Computed values

Compound	Space group	Functional	Result
CuTi2O5	C2/c	r2SCAN	band gap pressure coefficient -17.9 meV/GPa; computed volume deformation potential of the band gap a_V 3.04 eV; computed a_V (lowest direct gap) 2.81 eV; log-log slope of magnetic moment versus volume 0.09; bulk modulus 170 GPa
Mg30ZnCrO32	P4/mmm	r2SCAN+U	band gap pressure coefficient -8.6 meV/GPa; computed volume deformation potential of the band gap a_V 1.44 eV; log-log slope of magnetic moment versus volume 0.06; bulk modulus 167 GPa
Sr6YCr(BO3)6	R-3	r2SCAN+U	band gap pressure coefficient 17.2 meV/GPa; computed volume deformation potential of the band gap a_V -1.53 eV; computed a_V (lowest direct gap) -1.39 eV; log-log slope of magnetic moment versus volume 0.07; bulk modulus 89.0 GPa
Ca2Ta2O7 (calcium pyrotantalate)	C2/m	r2SCAN	band gap pressure coefficient 21.6 meV/GPa; computed volume deformation potential of the band gap a_V -1.96 eV; computed a_V (lowest direct gap) -2.18 eV; bulk modulus 90.7 GPa
InSb2Se4Br	C2/m	r2SCAN+rVV10	band gap pressure coefficient -31.7 meV/GPa; computed volume deformation potential of the band gap a_V 0.93 eV; computed a_V (lowest direct gap) 0.53 eV; bulk modulus 29.3 GPa
RbBi2Br7	P-1	r2SCAN+rVV10	band gap pressure coefficient -75.8 meV/GPa; computed volume deformation potential of the band gap a_V 1.17 eV; computed a_V (lowest direct gap) 1.36 eV; bulk modulus 15.5 GPa
C3H5N2NaO4S	P21/c	r2SCAN+rVV10	band gap pressure coefficient -18.1 meV/GPa; computed volume deformation potential of the band gap a_V 0.42 eV; computed a_V (lowest direct gap) 0.63 eV; bulk modulus 23.0 GPa
Ba2Ge2Se5	Pnma	r2SCAN+rVV10	band gap pressure coefficient -71.0 meV/GPa; computed volume deformation potential of the band gap a_V 2.08 eV; computed a_V (lowest direct gap) 2.15 eV; bulk modulus 29.3 GPa